DFT results

Q: What does r²SCAN give for MnInCrS$_4$ (Imma)?
A: The magnetic moment is 0.00 μB per atom.

Task: estimate the r²SCAN with HSE06 band edges result for a selenium-on-sulfur antisite defect in Mg$_2$ZnSe$_2$S (Cmc2$_1$) (in the growth environment that most promotes this defect) (remark: Its formation energy is below zero at every Fermi level, so either the crystal takes up this defect in bulk, or a competing phase that would limit it isn't listed).
Answer: formation energy with Fermi level in mid gap -0.11 eV

Q: What does r²SCAN+rVV10 give for Pnnm FeAs$_2$(101) grown on Fd$\bar{3}$m Ge(110)?
A: The work of separation is 2.00 J/m², the shortest distance across is 2.41 Å and the interface dipole is 0.07 eV.

Task: estimate the r²SCAN+rVV10 shifted to the HSE06 gap result for C$_8$H$_{11}$N$_5$ (P$\bar{1}$).
Answer: refractive index at 589 nm (along a) 1.58, refractive index at 589 nm (at 35° from b) 1.69 and refractive index at 589 nm (at 54° from c) 2.02

Task: estimate the HSE result for CaYLi$_2$Pb$_2$ (P$\bar{3}$m1).
Answer: formation energy -0.60 eV per atom

Task: estimate the r²SCAN+U result for Mg$_4$FeO$_5$ (P$\bar{1}$).
Answer: elastic constant (C45) -9.6 GPa, elastic constant (C46) 14.9 GPa and elastic constant (C56) 17.1 GPa

Q: What does r²SCAN give for Y$_2$SiB$_3$ (Fmmm)?
A: The elastic constant (C11) is 359 GPa, the elastic constant (C12) is 65.1 GPa, the elastic constant (C13) is 35.8 GPa, the elastic constant (C22) is 266 GPa, the elastic constant (C23) is 69.1 GPa and the elastic constant (C33) is 355 GPa.

Task: estimate the r²SCAN result for AcAsO4 (P21/c).
Answer: electrons per atom (filled shells, Ac 6d) 1.0, band centre from the valence band top (filled shells, Ac 6d) -2.49 eV, electrons per atom (filled shells, Ac 5f) 0.4, band centre from the valence band top (filled shells, Ac 5f) -1.99 eV, electrons per atom (filled shells, As 4s) 0.5 and band centre from the valence band top (filled shells, As 4s) -7.47 eV

Task: estimate the r²SCAN result for InTi$_4$N$_3$ (P6$_3$/mmc).
Answer: unscreened plasma energy of free electrons 1.70 eV, least unscreened plasma energy over polarisations 1.61 eV, lowest plasmon 13.08 eV, plasmonic quality −ε1/ε2 at 633 nm 0.32, sunlight absorbed by an opaque piece 39 % and daylight through a 10 nm film 24 %

Task: estimate the r²SCAN result for Mg$_2$In$_2$Sn (C2/c).
Answer: absorption of a small sphere in water (400 to 700 nm) 12 μm²/μm³ and absorption of a small sphere in water (700 to 1350 nm) 1.9 μm²/μm³

Task: estimate the r²SCAN result for olivine-type Ca$_2$SiS$_4$.
Answer: percent change of axes for 1 percent of volume (a) 0.51, percent change of axes for 1 percent of volume (b) 0.29 and percent change of axes for 1 percent of volume (c) 0.21

Q: What does r²SCAN with HSE06 band edges give for Zn vacancy in La2Zn2O5 (Pnma) (site 4c at 0.04 0.25 0.95, in the growth that favours it most)?
A: The formation energy with Fermi level at valence band top (charge 0) is 2.73 eV, the formation energy with Fermi level at valence band top (charge -1) is 2.75 eV and the formation energy with Fermi level at valence band top (charge -2) is 2.83 eV.

Task: estimate the HSE result for Zr$_2$Ag$_3$ (P4/nmm) (biaxially strained by -1% in the (100) plane).
Answer: volume 19.3 Å³ per atom

Task: estimate the r²SCAN result for Gd3BiSn4O14 (R-3m).
Answer: mean spins with what they induce (Gd) 7 μB

Q: What does r²SCAN give for AgAuF$_6$ (P312)?
A: The largest Pockels coefficient is 30.5 pm/V, the largest n3r is 703 pm/V and the largest n3r over the permittivity along the field is 67.5 pm/V.

Task: estimate the r²SCAN+rVV10 result for Cd$_2$Sb$_3$Br (C2/c).
Answer: volume 32.1 Å³ per atom